Computed values

| Formula | Symmetry | Case | Method | Remark | Result | experimental value |
|---|---|---|---|---|---|---|
| GaSb (gallium(III) antimonide) | - | - | PET-OMat (a learned potential that was trained on PBE), at its own relaxed structure and not DFT's | - | formation energy -0.14 eV per atom | formation enthalpy -41.8 kJ/mol (298 K) |
| Ge1 Ta2 | I4/mcm | - | r²SCAN | - | volume 16.7 Å³ per atom | - |
| Li2Cu2TiS4 | I-42m | - | r2SCAN shifted to the HSE06 gap | - | onset of direct absorption at 1 per μm 3.18 eV; theoretical onset above band gap 0.45 eV; onset of direct absorption at 10 per μm 3.29 eV; direct absorption at 589 nm 0.00 per μm; efficiency of an ideal solar cell 0.5 μm thick by direct absorption 2.9 % | - |
| CdCN2 (cadmium carbodiimide) | R-3m | Co incorporated on the Cd sublattice | r2SCAN with HSE06 band edges | - | unpaired electrons (charge +1) 0.00; unpaired electrons (charge 0) 3; unpaired electrons (charge -1) 2 | - |
| Ag1 Cu3 Pb8 Pt4 | P-3m1 | - | MACE-MPA-0 (machine-learned potential) | - | formation energy -0.08 eV per atom | - |
| CsGaCl4 (caesium tetrachlorogallate) | Pnma | - | r2SCAN+rVV10 and r2SCAN | - | strongest infrared line 363 cm-1; strongest infrared line's intensity 160 km/mol; total infrared intensity 637 km/mol; highest polar longitudinal frequency 405 cm-1 | - |
| As2 O6 Sr1 | P-31m | C incorporated on the O sublattice | r2SCAN with HSE06 band edges | further charges may be stable | transition level above valence band (+1/0) 2.94 eV; transition level below conduction band (+1/0) 2.65 eV | - |
| Al6 As8 Ga1 Sc1 | P3m1 | - | PET-MAD-S 1.6 (machine-learned potential) | - | volume 23.6 Å³ per atom | - |
| Hf1 Sc1 Sn1 | P63/mmc | - | r²SCAN | - | largest atomic moment 0.27 μB; magnetisation 0.12 T; size of the spin polarisation at Fermi level 18 %; lead of parallel spins over the best other order 5 meV per magnetic atom | - |
| Mo3 Nb1 Ti2 | Cmmm | - | r²SCAN | - | formation energy -0.05 eV per atom | - |
| Ag2 Cd1 Se3 Si1 Te1 | Cm | vacant Te site, Δμ at the growth limit of lowest defect ΔH_f | r2SCAN+rVV10 with HSE06 band edges | - | formation energy with Fermi level in mid gap 1.54 eV | - |
| Cd1 O6 P3 Tl1 | R3 | - | GGA-PBEsol | - | theoretical band gap 3.09 eV | - |
| Li4 Se4 Sn1 | Pnma | - | HSE | - | theoretical least direct gap 2.69 eV; theoretical band gap with spin-orbit coupling 2.52 eV; theoretical least direct gap with spin-orbit coupling 2.58 eV | - |
| GdCuO2 | P63/mmc | - | SevenNet-l3i5 (machine-learned potential) | - | bulk modulus 111 GPa | - |
| As2 Cs1 Li4 Rb1 | Pmm2 | - | r2SCAN+rVV10 | - | electron mass (along b) 0.23 m_e; electron mass (along c) 0.25 m_e; electron mass (along a) 0.39 m_e | - |
| Mg1 Y2 Zn1 | P4/mmm | - | vdW-DF2 | - | elastic constant C13 39.99 GPa; elastic constant C33 52.61 GPa; elastic constant C44 36.32 GPa; Poisson's ratio (Hill average) 0.299; longitudinal speed of sound in a polycrystal 4.182 km/s; transverse speed of sound in a polycrystal 2.237 km/s | - |
| Ba1 Mn1 Sb1 | P4/nmm | - | HSEsol | not the ground state | theoretical band gap 0.00 eV | - |
| Ba3 La1 O4 | I4/mmm | - | r²SCAN | - | width of hyperbolic range 0.00 eV; mean interband ε2 from 800 to 2500 nm 1.7 | - |
| amorphous Ti10Te90 oxide | - | - | r2SCAN+rVV10 | a learned potential made the glass | density 5.30 g/cm³ | - |
| Hf1 O8 Zr3 | I-42m | - | r²SCAN | - | lowest optical phonon at the zone centre (negative if imaginary) 72.96 cm⁻¹; lattice thermal conductivity across the c axis at 300 K 3.896 W/(m K); lattice thermal conductivity along the c axis at 300 K 3.059 W/(m K) | - |
| Sc2Ni3Zn4 | Fmmm | - | r²SCAN | - | unscreened plasma energy of free electrons 3.79 eV; least unscreened plasma energy over polarisations 2.68 eV; lowest plasmon 12.71 eV; plasmonic quality −ε1/ε2 at 633 nm 0.51; sunlight absorbed by an opaque piece 34 %; daylight through a 10 nm film 23 % | - |
| Ta2CS2 in bilayer form | - | - | r2SCAN+rVV10 | - | normal stiffness 79.7 GPa/nm; shear stiffness 20.3 GPa/nm; gap between the layers' outermost nuclei 3.058 Å | - |
| c-BN (001) with a titanium hydride overlayer | - | - | r2SCAN with HSE06 band edges | this method failed its lab check | electron barrier 2.80 eV; hole barrier 2.98 eV | - |
| Mo1 S1 Te1 | R3m | - | r2SCAN+rVV10 | - | highest phonon frequency 417 cm-1; mean phonon frequency 219 cm-1; Debye temperature of the mean phonon frequency 420 K; widest phonon gap 71 cm-1; zero point energy 40.7 meV/atom; isochoric specific heat at 298 K 0.263 J/(g K) | - |
| Bi6 O18 Te1 Ti3 | P1 | vacant O site, Wyckoff position 1a (0.39, 0.04, 0.91) | HSE | further charges may be stable | transition level above valence band (+2/0) 3.20 eV; transition level below conduction band (+2/0) 0.54 eV | - |
| Hf2 In1 Zn1 | P4/mmm | - | r²SCAN | - | mean Bader basin volume (Hf) 17.6 Å³; mean Bader basin volume (Zn) 18.8 Å³; mean Bader basin volume (In) 24.1 Å³ | - |
| Co1 Ga1 Mn1 Pd1 | F-43m | - | r²SCAN | - | electrons per atom (filled shells, Ga 4s) 1.2; band centre from the Fermi level (filled shells, Ga 4s) -7.33 eV; electrons per atom (filled shells, Ga 4p) 2.7; band centre from the Fermi level (filled shells, Ga 4p) -3.63 eV | - |
| Ba1 Rb1 S4 U1 | I4mm | - | r2SCAN+rVV10 | - | electron mass (in the ab plane) 3.4 m_e; electron mass (along c) 35 m_e | - |
| TlCdI3 | Pnma | - | r2SCAN+rVV10 | - | band centre from the valence band top (filled shells, I 5p) -1.59 eV | - |
| Al1 C1 O1 Y1 | P63mc | - | r²SCAN | signs depend on the cell's orientation | Pockels coefficient (r33) 8.44 pm/V; Pockels coefficient (r51) -2.17 pm/V; Pockels coefficient (r13) -1.07 pm/V | - |
| Ta2Ru4CoNi | P4/mmm | - | HSEsol | - | theoretical band gap 0.00 eV | - |
| NpSb (neptunium monoantimonide) | P4/mmm | - | r2SCAN+rVV10 | - | site moments (Np) 4.06 μB; site moments (Sb) -0.13 μB | NpSb (Fm-3m): ordered moment 2.5 μB (for Np, 4.2 K) |